1. orthorhombic Ca2SiS4 (Pnma): r²SCAN binding energy E_b of the Frohlich hole polaron 134 meV, Fröhlich polaron binding energy E_p (electron) 104 meV